Formula	Symmetry	System	Functional	Remark	CBM depth below vacuum [eV]	experiment
BeSe₄Zn₃(11-20) surface	R3m, no. 160	5.8 Å film	r2SCAN+rVV10	-	3.64	-
cubic GeTe(111) surface	-	half a layer of Ge termination above Te, from the bulk band edges	r2SCAN+rVV10	-	4.28	GeTe (R3m): surface electron affinity 4.2 eV (2e+20 carriers per cm³, from Al-Al2O3-GeTe junction, tunnelling)
Nb₂Ni₄O₉(101) surface	Pbcn, no. 60	O (out of 5 O) termination above O, Ni, 4 O (out of 5 O), Nb, Ni, Ni₂Nb, 6 O, Ni₂Nb, Ni, Nb and 5 O, from the bulk band edges	r2SCAN+U	-	4.24	-
GeO₄Si(001) surface	P2₁/c, no. 14	7.0 Å film	AM05	-	3.96	-
NiAs-type BaO	P63/mmc	(11-24) surface, ending in BaO over BaO, from the bulk band edges	HSE06	-	0.04	BaO (Fm-3m): surface electron affinity 1.3 eV
CrI₃Rb(100) surface	C2/c, no. 15	I termination above Rb, from the bulk band edges	HSE06	-	2.99	-
Cu2CdSnSeS3	Cm	(20-1) surface, ending in CdSnS2 over Cu2SeS, from the bulk band edges	HSE06	-	4.47	-
TiO(SO4)	Pnma	(101) surface, ending in O over 2 O and S, from the bulk band edges	r2SCAN	-	6.39	-
BaBi₂Se₄(001) surface	Cmcm, no. 63	BaSe termination above Se, from the bulk band edges	r2SCAN+rVV10	-	3.80	-
chalcopyrite P₂SnZn(001) surface	-	half a layer of P termination above ZnSn, from the bulk band edges	r2SCAN	-	4.15	P2SnZn (chalcopyrite, I-42d): surface electron affinity 4.25 eV
Ca₃O₄Zn(210) surface	P4/mmm, no. 123	Ca₂O₂ termination above CaZnO₂, from the bulk band edges	HSE06	-	0.20	-
Mg3Nb2O8	Cmce	(110) surface, ending in O over half a plane of O and MgNbO, from the bulk band edges	r2SCAN	-	3.41	-
Cd₄OS₃(100) surface	Pmn2₁, no. 31	Cd₂OS termination above Cd, from the bulk band edges	HSE06	-	4.55	-
eitelite C₂MgNa₂O₆(01-12) surface	-	O termination above Na, from the bulk band edges	r2SCAN	-	0.99	-
SmBO3	P-1	(010) surface, ending in O over O and SmB, from the bulk band edges	r2SCAN	4f levels left out	1.77	-
BeGe₂N₄Zn(101) surface	I-4, no. 82	half a layer of Zn termination above N, from the bulk band edges	HSE06	-	2.70	-